Simulation summary

compound; space group; system; theory; remark; result
niobium nickel silicide (NbNi12Si3); P4/mmm, No. 123; -; r2SCAN meta-GGA; -; "imaginary part of the interband dielectric function at 0.5 eV 32; imaginary part of the interband dielectric function at 0.75 eV 54; imaginary part of the interband dielectric function at 1 eV 59; imaginary part of the interband dielectric function at 1.25 eV 53; imaginary part of the interband dielectric function at 1.5 eV 54; imaginary part of the interband dielectric function at 2 eV 31"
Ba2NiFe10Sn2O22; P-3m1, No. 164; -; r2SCAN+U; -; "elastic modulus c11 287 GPa; elastic modulus c12 118 GPa; elastic modulus c13 87.6 GPa; elastic modulus c33 197 GPa; elastic modulus c44 53.7 GPa; elastic modulus c14 -3.3 GPa"
lithium calcium uranium fluoride (LiCaUF8); I-4, No. 82; point defect Mo_U, site fraction 1/4; r2SCAN meta-GGA; -; "total magnetic moment per cell 4 μ_B; largest local spin magnetic moment μ_spin 0.864 μ_B"
Ir5PtAl6; Cmmm; -; r2SCAN meta-GGA; -; "average net Bader charge per Ir atom -2.31 e; average net Bader charge per Pt atom -2.02 e; average net Bader charge per Al atom 2.26 e"
BaNiZrS3; Cmcm; -; r2SCAN meta-GGA; -; "NN Ni–S separation 2.26 Å; NN Zr–S separation 2.56 Å; NN Ba–S separation 3.08 Å"
magnesium manganese scandium selenide (MgMnSc4Se8); F-43m, No. 216; (110) slab; RPBE; -; RPBE ΔE_ads(*N) 1.24 eV
ordered Ti0.8Zr0.2Te2; P-3m1, No. 164; -; optPBE-vdW; -; heat of formation -0.75 eV per atom
AgGaI3Br; P1, No. 1; -; r2SCAN+rVV10; -; "ΔE_hull 2 meV atom⁻¹; crystal binding energy relative to isolated atoms 2.56 eV per atom; crystallographic density Dx 4.81 g/cm^3; SOC-corrected formation energy -0.538 eV per atom"
Bi3Se2S2Cl; C2/m; -; r2SCAN shifted to the HSE06 gap + SOC; -; "computed absorption onset relative to the band gap 0.39 eV; direct optical absorption onset E_onset at 10 μm⁻¹ 1.15 eV; α at 589 nm (direct transitions only) 35 per μm; photovoltaic efficiency limit of a 0.5 μm film from direct optical transitions 5.7 %"
NiCN2; P63/mmc; at 300 K; r2SCAN meta-GGA; -; "100 × F_cubic/F_harmonic at classical thermal displacements 15; four-phonon percentage of the total scattering rate of heat-carrying phonons 11; percentage contribution of tunneling to thermal conductivity 2"
ordered ZnS0.8Se0.2; R3m, No. 160; -; r2SCAN meta-GGA; -; "lowest optical-branch frequency at the BZ center (negative for an imaginary mode) 44.48 1/cm; ⟨ε∞⟩ 5.623; zero-frequency electronic refractive index (directional average) 2.371; optical birefringence (extraordinary minus ordinary) -0.003"
cobalt fluoride (CoF3); P4/mbm, No. 127; -; r2SCAN+U; -; NN Co–F separation 1.84 Å
Sc6AsSe5; C2/m, No. 12; -; r2SCAN meta-GGA; -; "EFG Vzz (As) -0.25 ×10²¹ V/m²; asymmetry parameter of the electric field gradient at As 0.55; magnitude of the As quadrupole coupling constant 1.87 MHz; highest zero-field quadrupole resonance frequency of the As nuclei 0.982 MHz"
La6Sb3P2Se; C2/m, No. 12; -; r2SCAN+rVV10; -; "elastic modulus c44 65.5 GPa; elastic modulus c55 31.8 GPa; elastic modulus c66 29.5 GPa; elastic modulus c15 17.1 GPa; elastic modulus c25 -9.2 GPa; elastic modulus c35 -7.7 GPa"
AgCuO2; C2; -; r2SCAN+U; -; "4d orbital population per Ag atom (occupied states) 9.4; Ag 4d-band center vs. VBM (occupied states) -3.97 eV; 3d orbital population per Cu atom (occupied states) 9.2; Cu 3d-band center vs. VBM (occupied states) -4.31 eV; 2p orbital population per O atom (occupied states) 5.1; O 2p-band center vs. VBM (occupied states) -4.02 eV"
a-Al2MgO4; -; point defect Y_Al; HSE06 hybrid DFT; "this method failed its lab check; a learned potential made the glass; the carrier often lies away from the defect"; standard deviation of the thermodynamic transition level ε(+1/0) with respect to the VBM, over sites 0.34 eV
C14H20N2NaO2P; Cc, No. 9; -; r2SCAN+rVV10; -; elastic modulus c46 1.7 GPa
cubic perovskite CsPbF3; -; holes; HSE06 + SOC; -; "peak relaxation-time-normalized power factor at room temperature 2.3 ×10¹⁰ W/(m K² s); peak relaxation-time-normalized power factor at 600 K 6.4 ×10¹⁰ W/(m K² s); peak relaxation-time-normalized power factor at 900 K 12 ×10¹⁰ W/(m K² s)"
Gd4Zr3O12; P-1; -; r2SCAN and HSE06; -; static εr 20.6
Pd8Zn2Se; Immm; -; r2SCAN meta-GGA; -; "imaginary part of the interband dielectric function at 3 eV 11; imaginary part of the interband dielectric function at 5 eV 5.2"
calcium chromium neptunium oxide (CaCrNpO6); C2/c, No. 15; -; r2SCAN meta-GGA; -; "electron DOS effective mass 6.6 mₑ; effective density of states in the conduction band at room temperature 4.3e+20 cm⁻³; energy of the next same-spin conduction band above the lowest conduction band 0.00 eV; separation between Ec↑ and Ec↓ 1.10 eV; effective hole mass 3.5 mₑ; DOS effective mass m*_DOS (holes) 1.9 mₑ"
Sr2FeSnO6; Fm-3m; -; r2SCAN meta-GGA; -; "magnetic transition temperature from mean-field theory (MFT) 466 K; TCW 466 K; magnon bandwidth 90 meV"
Sc-Ni-In compound Sc8Ni2In; C2/m, No. 12; -; r2SCAN meta-GGA; -; "NN Sc–Ni separation 2.56 Å; NN Sc–In separation 3.13 Å; minimum Sc–Sc interatomic distance 3.18 Å"
Mg-Ce-Cu compound MgCe2Cu2; P4/mbm, No. 127; (100) slab, 3.9 Å thick film; DFT (PBEsol); -; "near-EF spin polarization 71.62 %; largest local spin magnetic moment μ_spin 0.953 μ_B"
BAs (110)/Cu3TaSe4 (110) interface; -; -; r2SCAN+rVV10; -; shortest film–substrate distance 2.06 Å
yttrium cobalt arsenide (Y6CoAs2); Imm2, No. 44; -; r2SCAN meta-GGA; -; heat of formation -0.75 eV per atom
HfZrFeSi2; C2/m; -; r2SCAN meta-GGA; -; "plasma energy 1.99 eV; root-mean-square Fermi velocity 2.28 ×10⁵ m/s; interconnect figure of merit ρλ 30.8 ×10⁻¹⁶ Ω m²; minimum unscreened plasma frequency 1.69 eV; maximum plasma frequency 2.26 eV; ρλ along the most favorable axis 25.4 ×10⁻¹⁶ Ω m²"
Sr-Ni-Sn compound Sr3Ni4Sn4; I-43m, No. 217; -; r2SCAN meta-GGA; -; "real part ε1 of the complex permittivity for 633 nm light -2.1; dielectric loss factor ε″ at 633 nm wavelength 16"
Y-Mg-Ag compound YMg11Ag; C2/m, No. 12; -; r2SCAN meta-GGA; -; "elastic modulus c44 41.9 GPa; elastic modulus c55 31.2 GPa; elastic modulus c66 28.9 GPa; elastic modulus c15 0.3 GPa; elastic modulus c25 -3.4 GPa; elastic modulus c35 0.6 GPa"
CrTaF6; Fm-3m; -; r2SCAN+U; -; "pressure derivative of the band gap -103 meV/GPa; computed band-gap deformation potential dE_g/d ln V 3.38 eV; computed aV (lowest direct gap) 3.38 eV; log-log slope of magnetic moment versus volume 0.17; bulk modulus of elasticity 32.8 GPa"
Ba-Pd-Sn compound BaPd2Sn2; C2/m, No. 12; -; r2SCAN meta-GGA; -; "reflectivity at 450 nm 38 %; reflectivity at 550 nm 55 %; reflectivity at 633 nm 59 %; reflectivity at 650 nm 58 %"
hafnium zirconium tantalum nitride (Hf3Zr2TaN6); P3m1, No. 156; point defect S_N (site 5 of 6), site fraction 1/24; optB88-vdW; doubtful: it includes the strain energy of another functional's geometry; substitution energy 2.71 eV